| Compound | Space group | Theory | Remark | Result |
|---|---|---|---|---|
| Ca1 O4 Rb2 Th1 | P2/m | MS1 | - | cell volume 149.9 Å³; number of formula units Z 1 |
| Hg1 S1 Te3 Zn3 | P3m1 | DFT (r2SCAN) | - | cell volume (8 atoms) 222.9 Å³; volume per atom 27.86 Å³ |
| germanium-I | - | SCAN | - | cell volume (8 atoms) 183.7 Å³ |
| F1 In1 O3 Se1 | P2₁/m | DFT (r2SCAN) | - | cell volume (Z = 2) 180.4 Å³ |
| Fe3 Pt5 | C2/c | DFT (r2SCAN) | - | cell volume 460.2 Å³; number of formula units Z 4 |
| Ge2 Pd1 Ru1 Sr1 | I4̄m2 | GAM | - | cell volume 201.0 Å³; number of atoms in the cell 10 |
| Ir2 S4 Zn1 | C2/m | DFT (r2SCAN) | - | cell volume (14 atoms) 242.2 Å³ |
| ZnCdIn4O8 | F-43m | DFT (PBE) | - | cell volume 771.8 Å³; number of atoms in the cell 56; volume per atom 13.78 Å³ |
| B1 Ga1 P2 | P4̄m2 | DFT (r2SCAN) | - | cell volume 63.38 Å³; number of atoms in the cell 4; volume per atom 15.84 Å³ |
| Ag2S | C2/c | r2SCAN+D4 | - | cell volume 228.0 Å³; number of atoms in the cell 12 |
| spinel CuCr₂Te₄ | - | r2SCAN+rVV10 | - | cell volume (Z = 8) 1383 Å³ |
| Cs4CdZnSn2 | C2/m | MACE-MPA-0 (machine-learned potential) | doubtful: it relaxed to a cell whose proportions differ from the given one's by over 8% | cell volume 724.6 Å³; number of formula units Z 2 |